Ba$_2$ZrFeO$_6$ [#225] by r²SCAN+rVV10 (remark: other calculations of this phase find no net moment) → net magnetisation 4.0 μB per formula unit
Ni$_9$O$_{10}$ [#83] by r²SCAN+U → net magnetisation 0.00 μB per formula unit